{"compound": "tetragonal PbTiO₃ (210) covered by SrAgP (101̄0)", "method": "r2SCAN+rVV10", "shortest distance across the interface [Å]": 2.42, "interface dipole barrier [eV]": 0.11}
{"compound": "C₁₀H₁₄Cd₂Cl₄CuN₄O₈", "space_group": "P1̄", "method": "r2SCAN+rVV10", "magnetic moment on the copper atom [μ_B]": 0.69}
{"compound": "niobium selenide (Nb₃Se₄)", "space_group": "P6₃/m", "system": "(101̄0) surface plane", "method": "DFT-r2SCAN", "E_ad of H using r²SCAN [eV]": -1.00, "E_ad of Cl using r²SCAN [eV]": -3.05, "difference in adsorption energies (H minus Cl) at the r²SCAN level [eV]": 2.05}
{"compound": "TaVFe2Sb2", "space_group": "Pm", "method": "DFT-r2SCAN", "elastic constant C46 [GPa]": -0.7}
{"compound": "palladium gold bismuth antimonide (Pd₃AuBi₂Sb₆)", "space_group": "R3̄", "method": "DFT-r2SCAN", "calculated E_g [eV]": 0.00}
{"compound": "strontium yttrium selenide (SrY₂Se₄)", "space_group": "Pnma", "method": "r2SCAN+rVV10", "remark": "without LO-TO splitting", "highest optical phonon frequency at Γ [cm^-1]": 242}
{"compound": "Cr3Ge0.25Ir0.75", "space_group": "Pm-3n", "system": "random alloy", "method": "DFT-r2SCAN", "ΔE_mix [meV atom⁻¹]": -13.7, "enthalpic interaction parameter [eV per shared site]": -0.293, "net magnetic spin moment μ_spin [Bohr magnetons per atom]": 0.00, "D_calc [g/cc]": 9.94, "deviation from Vegard's law, (V − V_Vegard)/V_Vegard [%]": 2.1}
{"compound": "Al₃InN₃As", "space_group": "R3m", "method": "DFT-HSE06", "mean atomic volume [Å3/atom]": 14.2}
{"compound": "Sr-Au-Zn-In compound SrAu₄ZnIn", "system": "(100) thin film, thickness ≈ 7 Å, Pt substituted for the outermost Au", "method": "HISS", "density of electronic states g(E) within roughly 0.2 eV on either side of the Fermi level [states/eV per atom]": 0.353}
{"compound": "C₂₁H₁₇N", "space_group": "P1̄", "method": "r2SCAN+rVV10 shifted to the HSE06 gap", "n at 589 nm along the indicatrix axis 35° from the crystallographic c axis": 1.68, "refractive index at 589 nm for light polarized at 39° to b": 1.97, "refractive index at 589 nm for light polarized at 56° to b": 2.14}
{"compound": "CaBi2O4", "space_group": "Fdd2", "system": "(010) surface, 8.9 Å film", "method": "DFT-HSE06", "remark": "doubtful: it includes the strain energy of another functional's geometry", "surface energy σ [J m⁻²]": 0.36}
{"compound": "yttrium tungsten boride (YWB₄)", "space_group": "P6/mmm", "method": "DFT-r2SCAN", "density of electronic states g(E) within roughly 0.2 eV on either side of the Fermi level [states/eV per atom]": 0.250, "direction-averaged ω_p [eV]": 6.070, "in-plane Drude plasma frequency [eV]": 6.513, "intraband plasma frequency ω_p (E ∥ c) [eV]": 5.069, "direction-averaged ρλ [10⁻¹⁶ Ω m²]": 10.45, "bulk resistivity × MFP, basal plane [10⁻¹⁶ Ω m²]": 9.271}
{"compound": "La4FeSn", "space_group": "Immm", "method": "DFT-r2SCAN", "shortest Fe–Fe distance [Å]": 2.34, "d_NN(La–Fe) [Å]": 2.81, "shortest La–La distance [Å]": 3.27, "d_NN(La–Sn) [Å]": 3.52}
{"compound": "zinc selenide (ZnSe)", "space_group": "P6₃mc", "method": "r2SCAN+rVV10", "D_calc [g/cc]": 5.34, "energy above the convex hull of competing phases [meV atom⁻¹]": -494, "cohesion energy [eV atom⁻¹]": 3.02, "lab value": "ZnSe (F-43m): cohesive energy = 2.58 eV per atom; ZnSe (cubic, F-43m): density = 5.26 g/cm³"}
{"compound": "Mg2Pd2In", "space_group": "R-3m", "method": "DFT-r2SCAN", "ρλ figure of merit along the worst transport axis [×10⁻¹⁶ Ω m²]": 14.3}
{"compound": "BaCo2P2", "space_group": "I4/mmm", "system": "no spin", "method": "DFT-r2SCAN", "D_calc [g/cc]": 6.00, "cohesion energy [eV atom⁻¹]": 4.49, "density of states at the Fermi energy [per eV per atom]": 0.991}
{"compound": "1L WSi₂N₄ in contact with CoSi₂ (111)", "method": "r2SCAN+rVV10", "rigid work of separation [J m⁻²]": 0.328, "interfacial spacing [Å]": 3.349, "work function Φ of the contact [eV]": 5.131, "E_vac(with sheet) − E_vac(without sheet) [eV]": -0.391}
{"compound": "InScCu₂Sr₄O₆Se₂", "space_group": "P2₁/m", "method": "DFT-r2SCAN", "net spin moment [Bohr magnetons per atom]": 0.00}
{"compound": "barium zirconium titanium oxide (Ba₄Zr₃TiO₁₂)", "space_group": "P4/mmm", "system": "(101) surface plane, outermost layer half a layer of BaO, subsurface TiO₂, from the bulk band edges", "method": "DFT-HSE06", "surface ionisation energy [eV]": 6.19}
{"compound": "yttrium ruthenium platinum silicide (Y₂RuPt₃Si₄)", "space_group": "P4̄m2", "method": "DFT-r2SCAN", "R at λ = 450 nm [%]": 44, "R at λ = 550 nm [%]": 50, "R at λ = 633 nm [%]": 50, "R at λ = 650 nm [%]": 50}
{"compound": "sodium gallium sulfide (Na₃GaS₃)", "space_group": "P2₁/c", "method": "DFT-r2SCAN", "r2SCAN-calculated ε_inf": 3.67}
{"compound": "hafnium zirconium palladium antimonide (Hf₂ZrPd₄Sb₄)", "space_group": "I4̄2m", "system": "temp. 600 K", "method": "DFT-r2SCAN", "50% quantile of the κ_L-weighted phonon frequency distribution for a 100 nm grain size [cm^-1]": 51, "90% quantile of the κ_L-weighted phonon frequency distribution for a 100 nm grain size [cm^-1]": 108}
{"compound": "barium gallium germanide (Ba₂Ga₇Ge)", "space_group": "P4̄m2", "method": "DFT-r2SCAN", "Ge quadrupolar coupling magnitude [MHz]": 51.3, "maximum germanium nuclear quadrupole resonance (NQR) frequency [MHz]": 8.55}
{"compound": "cubic Y₂O₃", "method": "HSE06+D3", "calculated minimum direct band gap [eV]": 5.82, "lab value": "band gap = 5.6 eV (approximate)"}
{"compound": "BaB2S4", "space_group": "Cc", "system": "at 300 K", "method": "DFT-r2SCAN", "grain-interior phonon thermal conductivity parallel to a at 100 nm grain size [W/m·K]": 0.92, "lattice contribution to the thermal conductivity along b within one grain of size 100 nm [W/m·K]": 0.64, "lattice thermal conductivity κ_L of an individual 100 nm crystallite along the c axis [W/m·K]": 2.1}
{"compound": "Ca2Ni3AlAs4", "space_group": "P-4m2", "method": "DFT-r2SCAN", "ε_2 at 3 eV excluding the intraband (Drude) term": 12, "ε_2 at 5 eV excluding the intraband (Drude) term": 9.2}
{"compound": "Cr (110)/MgF₂ (101) interface", "method": "r2SCAN+rVV10", "interfacial separation [Å]": 1.92}
{"compound": "Rh-Pt compound Rh₅Pt₃", "space_group": "P4/mmm", "method": "DFT-r2SCAN", "elastic constant C11 [GPa]": 464, "elastic constant C12 [GPa]": 153, "elastic constant C13 [GPa]": 202, "elastic constant C33 [GPa]": 384, "elastic constant C44 [GPa]": 150, "elastic constant C66 [GPa]": 102}
{"compound": "Sn₄SbTe₇", "space_group": "P3̄m1", "method": "r2SCAN+rVV10", "shear modulus [GPa]": 9, "E [GPa]": 25}
{"compound": "hafnium nickel silicide (HfNi₂Si₂)", "space_group": "I4/mmm", "system": "ε_[110] = +1%, uniaxial", "method": "DFT (LDA)", "mean atomic volume [Å3/atom]": 13.0}
{"compound": "hexagonal antiperovskite Ba₃SbN", "system": "N vacancy (VN)", "method": "r2SCAN+rVV10 with HSE06 band edges", "remark": "further charges may be stable", "(3+/2+) charge transition level above the VBM [eV]": 0.22, "(3+/2+) charge transition level below the CBM [eV]": 1.21, "(2+/1+) charge transition level above the VBM [eV]": 1.09, "(2+/1+) charge transition level below the CBM [eV]": 0.34, "donor ionization energy (1+/0) [eV]": 0.01}
{"compound": "Zr-Co-Ni-Pd compound Zr₈Co₂NiPd", "space_group": "P422", "method": "DFT-PBEsol", "formation energy [eV atom⁻¹]": -0.35}